compound & symmetry & method & result \\
\hline
TaTlNa$_{2}$Te$_{4}$ & I$\bar{4}$2m & HSEsol & unit-cell volume 514.4 Å³; number of formula units Z 2; volume per atom 32.15 Å³ \\
Sn$_{3}$Pd & Cmce & GGA-PBEsol & unit cell volume 714.3 Å³; number of formula units Z 8; volume per atom 22.32 Å³ \\
Li$_{2}$RuSc$_{3}$ & P4/mmm & r²SCAN & unit cell volume 124.8 Å³; number of atoms in the cell 6 \\
Cr$_{2}$Nb$_{2}$TaN$_{5}$ & Imm2 & MACE-MPA-0 (machine-learned potential) & unit-cell volume 203.0 Å³; number of atoms in the cell 20 \\
scandium vanadate & C2/m & r2SCAN+D3(BJ) & volume of the conventional unit cell 300.1 Å³; number of formula units Z 4 \\
Ag$_{2}$CsBr$_{3}$ & Cmcm & r2SCAN+rVV10 & cell volume V (24 atoms) 785.5 Å³ \\
Zn$_{3}$Rh$_{4}$Sb & I4/mmm & r2SCAN+SOC & conventional cell volume (16 atoms) 225.9 Å³; volume per atom 14.12 Å³ \\
Co$_{3}$MnB$_{4}$ & Pm & r²SCAN & cell volume V (8 atoms) 62.56 Å³ \\